Computed values

intermetallic TaPt4 (space group I4/m) / SevenNet-0 (machine-learned potential) / unit-cell volume 160.0 Å³ / number of formula units Z 2
indium gallium aluminum arsenide In2Ga3AlAs6 (space group P-4m2) / PET-MAD-S 1.6 (machine-learned potential) / unit-cell volume 295.7 Å³ / number of formula units Z 1
HfZrSi2As2 (space group P4mm) / OFR2 / unit-cell volume 105.9 Å³ / number of atoms in the cell 6
zinc cobalt bromide Zn2CoBr6 (space group Ibam) / r2SCAN+U+rVV10 / unit-cell volume (36 atoms) 1086 Å³
AuSbTe3 (space group P21/m) / r2SCAN+rVV10 / unit-cell volume 278.8 Å³ / number of atoms in the cell 10
AlB4P5 (space group R3m) / DFT-PBEsol / unit-cell volume (hexagonal axes, Z = 3) 390.8 Å³
intermetallic TiMo8 (space group C2/m) / DFT-r2SCAN / unit-cell volume 281.1 Å³ / number of atoms in the cell 18 / volume per atom 15.61 Å³
cobalt hydroxybromide (Co2(OH)3Br) (space group R-3m) / DFT-PBE / unit-cell volume (hexagonal axes, 54 atoms) 625.9 Å³
intermetallic Pt4Ni4Ga (space group I4/mmm) / DFT-PBEsol / unit-cell volume 230.5 Å³ / number of atoms in the cell 18
sodium thiophosphate (Na3PS4) (space group Pmn21) / PET-MAD-S 1.6 (machine-learned potential) / unit-cell volume (16 atoms) 411.7 Å³
intermetallic SmAgIn2 (space group P4/mbm) / DFT-r2SCAN / unit-cell volume 191.9 Å³ / number of formula units Z 2
Hf3TiN4 (space group Pmmm) / DFT-PBEsol / unit-cell volume 87.64 Å³ / number of formula units Z 1
intermetallic RuCuZn2 (space group Fm-3m) / DFT-r2SCAN / unit-cell volume 205.8 Å³ / number of atoms in the cell 16
intermetallic TiPtNiAl (space group F-43m) / optB88-vdW / unit-cell volume 226.7 Å³ / number of formula units Z 4 / volume per atom 14.17 Å³
NaAs3O4I2 (space group Amm2) / r2SCAN+D3(BJ) / unit-cell volume (20 atoms) 346.8 Å³ / volume per atom 17.34 Å³
In6Se5S (space group Cm) / rev-vdW-DF2 / unit-cell volume (Z = 2) 704.2 Å³
intermetallic Ta2MoIr8Ni (space group P3m1) / PET-OMat-S (machine-learned potential) / unit-cell volume (Z = 1) 185.5 Å³
Ca12CuMg5Ir6O36 (space group P-1) / DFT-r2SCAN / unit-cell volume (Z = 1) 685.8 Å³
NbSSe (space group P3m1) / PBE+D3(BJ) / unit-cell volume (12 atoms) 233.8 Å³
Rh2Pt2Cu3 (space group C2/m) / DFT-r2SCAN / unit-cell volume 187.5 Å³ / number of formula units Z 2
selenium (Se) (space group P21) / HSE06+D3(BJ) / unit-cell volume (4 atoms) 104.0 Å³
bismuth scandium selenide BiScSe3 (space group C2/m) / r2SCAN+rVV10 / unit-cell volume (Z = 4) 550.8 Å³
AgPS (space group Pnma) / DFT-PBEsol / unit-cell volume 240.9 Å³ / number of formula units Z 4 / volume per atom 20.07 Å³
TiCo (space group R-3m) / DFT-PBE / unit-cell volume (hexagonal axes, 18 atoms) 237.3 Å³
tungsten diboride (WB2) (space group Pmmn) / DFT-r2SCAN / unit-cell volume 57.26 Å³ / number of formula units Z 2
intermetallic NbTa (space group P4/mmm) / DFT-PBEsol / unit-cell volume 35.97 Å³ / number of formula units Z 1 / volume per atom 17.99 Å³
magnesium nickel oxide Mg3NiO4 (space group C2/c) / r2SCAN+U / unit-cell volume (Z = 4) 295.7 Å³
thallium niobium selenide TlNbSe3 (space group P212121) / r2SCAN+rVV10 / unit-cell volume 511.8 Å³ / number of formula units Z 4 / volume per atom 25.59 Å³
MgCd3Se2Te2 (space group P3m1) / SevenNet-0 (machine-learned potential) / unit-cell volume 258.6 Å³ / number of atoms in the cell 8 / volume per atom 32.33 Å³
hexagonal zinc selenide / PBE+D3(BJ) / unit-cell volume (Z = 2) 90.29 Å³
copper mercury tin telluride Cu2HgSnTe4 (space group I-42m) / PET-OMAD-S (machine-learned potential) / unit-cell volume 474.4 Å³ / number of atoms in the cell 16
α-quartz silica / non-SCC DFTB (tight binding) / unit-cell volume (9 atoms) 110.7 Å³